Computed values

compound, symmetry, theory, result
SnHgPb₃S₅, "R3m, no. 160", DFT (r2SCAN), unit cell volume (hexagonal axes) 749.9 Å³; number of atoms in the cell 30; volume per atom 25.00 Å³
Sb₃AsP₁₂, "R3m, no. 160", rev-vdW-DF2, "unit cell volume (hexagonal axes, 48 atoms) 1029 Å³"
Sn₂SeTe₃, "Pm, no. 6", PET-MAD-S 1.6 (machine-learned potential), unit cell volume 195.9 Å³; number of formula units Z 1; volume per atom 32.65 Å³
Sn₂Zn₄Sc₃, "C2/m, no. 12", DFT (r2SCAN), unit cell volume 342.4 Å³; number of formula units Z 2
GeHf3O8, C2/m, PBE+D3(BJ), unit cell volume 285.5 Å³; number of atoms in the cell 24
Y4CoSi2, C2/m, DFT (r2SCAN), unit cell volume (28 atoms) 654.6 Å³
NiAs-type SnIr, -, DFT (PBEsol), unit cell volume (Z = 2) 76.84 Å³; volume per atom 19.21 Å³
B4PAsSb2, Pmm2, DFT (PBEsol), unit cell volume 120.3 Å³; number of atoms in the cell 8; volume per atom 15.04 Å³
InAg, "P6₃/mmc, no. 194", DFT (r2SCAN), unit cell volume 90.92 Å³; number of atoms in the cell 4
Na₄KPI₂, "R3̄m, no. 166", DFT (r2SCAN), "unit cell volume (hexagonal axes, 24 atoms) 824.6 Å³"
GaCdSbTe, "R3m, no. 160", DFT (r2SCAN), "unit cell volume (hexagonal axes, Z = 3) 382.3 Å³"
KNaThF6, P-3, r²SCAN+rVV10, unit cell volume (Z = 2) 263.3 Å³
Pd₅Zr₃, "P4/mmm, no. 123", PET-OMat-S (machine-learned potential), unit cell volume 142.7 Å³; number of atoms in the cell 8
SnCSi₆, "Pm, no. 6", DFT (r2SCAN), unit cell volume 151.5 Å³; number of formula units Z 1
Sc3InGa2N6, Pmmm, DFT (PBEsol), unit cell volume (Z = 1) 131.2 Å³; volume per atom 10.94 Å³
Sn₃PtSr, "I4mm, no. 107", LAK, unit cell volume (10 atoms) 274.9 Å³
VSi, P213, PET-OMAD-S (machine-learned potential), unit cell volume 103.6 Å³; number of formula units Z 4
HfTiZr2Se2Te6, P1, rVV10, unit cell volume (12 atoms) 351.8 Å³
CaTi2O5, C2, r²SCAN0, unit cell volume (48 atoms) 559.6 Å³; volume per atom 11.66 Å³
InSc₃O₆, "R3, no. 146", DFT (r2SCAN), "unit cell volume (hexagonal axes, 30 atoms) 358.5 Å³"
Mn5O8, R-3m, r²SCAN+U, "unit cell volume (hexagonal axes, 39 atoms) 416.9 Å³"
Ga₂Mg₅Y₂, "Amm2, no. 38", DFT (r2SCAN), unit cell volume 413.8 Å³; number of formula units Z 2
V₂OCl₄, "Pnna, no. 52", r²SCAN+U+rVV10, unit cell volume 578.2 Å³; number of atoms in the cell 28
AlB₂, "P6/mmm, no. 191", DFT (PBEsol), unit cell volume (3 atoms) 25.44 Å³